four-layer hexagonal RuBaO3
functional: DFT-r2SCAN
formation enthalpy: -2.05 eV/atom

Zn5Pt4Ni (No. 123)
functional: DFT-r2SCAN
ε_2^inter(0.5 eV): 31
ε_2^inter(0.75 eV): 23
ε_2^inter(1 eV): 18
ε_2^inter(1.25 eV): 16
ε_2^inter(1.5 eV): 17
ε_2^inter(2 eV): 15

K2TeO3 (No. 147), point defect N_O
functional: DFT-HSE06
trap level E_t − E_v (3+/2+): 0.98 eV
trap depth E_c − E_t (3+/2+): 3.78 eV
trap level E_t − E_v (0/-): 2.63 eV
trap depth E_c − E_t (0/-): 2.13 eV

(110) antiperovskite TlY3C surface
functional: DFT-r2SCAN
electron work function: 2.27 eV

Al8C3N4 (No. 166), at 600 kelvin
functional: DFT-r2SCAN
remark: metallic, and in good metals electrons carry most of the heat; the lattice part leaves out scattering by electrons, so may be too high
lattice thermal conductivity (k_L): 22 W/(m·K)
k_L (no isotope scattering): 22 W/(m·K)
κ_ph with boundary scattering for 100 nm grains: 15 W/(m·K)
phonon thermal diffusivity: 6.6 mm²/s
constant-volume heat capacity: 3.31 MJ/(m³ K)
mode-heat-capacity-weighted average anharmonic linewidth as a percentage of frequency: 1.3

hexagonal Ta2GaC (0001) on a chalcopyrite MgGeAs2 (110) substrate
functional: r2SCAN+rVV10
remark: this method failed a lab check: work of separation
W_sep: 3.05 J m-2

calcite-type ScBO3 (R-3c), interstitial O, in the growth that favours it most
functional: r2SCAN with HSE06 band edges
formation energy with the Fermi level at midgap: 2.41 eV

AlFeCu2Te4 (No. 115)
functional: DFT-HSE06
formation enthalpy: -0.35 eV/atom

o-HfO2 (No. 29), H_i-V_O complex
functional: PBE0
trap level E_t − E_v (-/3-): 5.92 eV

Pd2IrFe3 (No. 65)
functional: DFT-r2SCAN
crystallographic density D_x: 11.62 g/cm^3
formation energy with respect to competing phases: 64 meV/atom
energy of cohesion: 4.99 eV/atom
electronic DOS g(E_F): 0.51 per eV per atom

PdMn3C (No. 221)
functional: DFT-HSE06
remark: not the ground state; without LO-TO splitting
highest Γ-point phonon frequency: 586 cm-1

V3CrSr4O12 (No. 65)
functional: r2SCAN+U
formation enthalpy: -2.91 eV/atom

VZnAgO4 (No. 82)
functional: DFT-r2SCAN
remark: signs depend on the cell's orientation
second-order non-linear optical coefficient d14: -7.41 pm/V
second-order non-linear optical coefficient d31: 4.13 pm/V

Mn3Cr2C2 (No. 15)
functional: DFT-r2SCAN
elastic constant C11: 273 GPa
elastic constant C12: 67.2 GPa
elastic constant C13: 75.2 GPa
elastic constant C22: 275 GPa
elastic constant C23: 73.8 GPa
elastic constant C33: 340 GPa

Mn2CaGeN4 (No. 121)
functional: r2SCAN+U
maximum on-site magnetic moment: 3.40 μB
magnetization: 0.00 T
E(lowest non-FM order) − E(FM): -12 meV per magnetic atom

In4Pt2LaSr (No. 38)
functional: DFT-r2SCAN
resistivity–mean free path product along the worst axis: 19.8 ×10⁻¹⁶ Ω m²

Nb2Cs3I9 (No. 194)
functional: r2SCAN+rVV10
average net Bader charge per Cs atom: 0.83 e
average net Bader charge per Nb atom: 1.37 e
average net Bader charge per I atom: -0.58 e

Ti2MgO4 (No. 63)
functional: SevenNet-l3i5 (machine-learned potential)
bulk modulus B_0: 177 GPa

BaP10 (No. 36), point defect Si_P, Wyckoff position 4a (0, 0.41, 0.22)
functional: r2SCAN with HSE06 band edges
remark: further charges may be stable
number of unpaired electrons per defect of charge +1: 0.00
number of unpaired electrons per defect of charge 0: 1
number of unpaired electrons per defect of charge -1: 0.00

BaCa3Pt (Pm-3m)
functional: DFT-r2SCAN
theoretical energy gap: 0.00 eV

Bi4PbTe7 (No. 164)
functional: r2SCAN and r2SCAN+rVV10
electronic contribution to the dielectric constant: 24.2
phonon contribution to the static permittivity: 58.2
refractive index (RI): 4.92
optical anisotropy Δn: 0.812
below-gap reflectance: 0.439
electronic polarizability: 88.4 Å³ per formula unit

TbOs2Si2 (I4/mmm), Si 2p core level, reference: silicon, in space group 227
functional: DFT-r2SCAN
Fermi-level-referenced binding energy (BE): 98.49 eV
core-level binding energy shift: -0.30 eV
initial-state core-level shift: -0.19 eV
screening contribution to the core-level shift: -0.11 eV

Ga5Ir3La2 (No. 72)
functional: DFT-r2SCAN
cell volume per atom: 18.9 Å3/atom

TiHf2Ca3As6 (No. 12)
functional: DFT-r2SCAN
real part of the dielectric function at 633 nm: 2.5
imaginary dielectric function ε_2(633 nm): 12

YCuO3 (R-3c)
functional: MS-PBEl
mean density of states in a window of roughly ±0.2 eV centred on E_F: 0.226 states/eV per atom

ordered CdSe0.2S0.8 (No. 36)
functional: DFT-r2SCAN
cell volume per atom: 26.0 Å3/atom

NpLiKBr5 (No. 15)
functional: r2SCAN+U
cell volume per atom: 35.8 Å3/atom

calcite CaCO3 (R-3c), +2.25% biaxial strain in the (10-10) plane, other dimensions held
functional: GW (G0W0 from HSE06)
theoretical energy gap: 8.43 eV

Ca4MgGa2 (R-3m)
functional: DFT-r2SCAN
cell volume per atom: 28.7 Å3/atom

KAgMg2F6 (P4/mmm)
functional: DFT-r2SCAN
formation enthalpy: -3.17 eV/atom

Y6Fe2Al (Immm)
functional: DFT-r2SCAN
yttrium 4d density of states at the Fermi energy per eV per yttrium atom: 0.68
iron 3d density of states at the Fermi energy per eV per iron atom: 0.56
aluminum 3p density of states at the Fermi energy per eV per aluminum atom: 0.29

PtSrO3 (No. 62)
functional: r2SCAN + SOC
spin splitting ΔE_VB: 0.00 meV
spin-splitting coefficient α_VB: 0.00 eV Å
spin splitting of the conduction band: 0.00 meV
SOC-induced spin-splitting parameter α (conduction band): 0.00 eV Å